Calculated properties

Crystal; Space group; Method; Remark; Result
cubic GeIrV; No. 216; r2SCAN; -; "unit cell volume 194.9 Å³; number of atoms in the cell 12; volume per atom 16.24 Å³"
trigonal C3Mo3Ta2V; No. 156; PET-OMAD-S (machine-learned potential); -; "unit cell volume 111.9 Å³; number of formula units Z 1"
tetragonal ordered Sr0.5Ca0.5Te3; No. 81; AM05; -; "unit cell volume (8 atoms) 248.4 Å³; volume per atom 31.05 Å³"
tetragonal GeSiW; No. 107; LDA; -; unit cell volume (Z = 2) 83.22 Å³
orthorhombic Fe2GaIn3Mn2; No. 69; PBEsol; not the ground state; "unit cell volume 488.4 Å³; number of atoms in the cell 32"
rhombohedral Ba4O3; No. 166; r²SCAN+rVV10; -; "unit cell volume (hexagonal axes, Z = 3) 541.8 Å³; volume per atom 25.80 Å³"
monoclinic SSe2Sn2; No. 6; rVV10; -; "unit cell volume (Z = 2) 261.3 Å³; volume per atom 26.13 Å³"
Cu3Sn; P63/mmc; MACE-MPA-0 (machine-learned potential); -; "unit cell volume 116.0 Å³; number of formula units Z 2"